With a learned potential, Reuss's bound at 300 K, on a structure that the potential relaxed and DFT didn't, we obtain for Mo2BP3O12 (P6_3/m, no. 176) a Reuss bulk modulus at 300 K by a learned potential of 57.2 GPa.
Calculations on Co6Fe (R-3, no. 148) with a learned potential, Reuss's bound at 300 K, on a structure that the potential relaxed and DFT didn't yield a Reuss bulk modulus at 300 K by a learned potential of 192.7 GPa.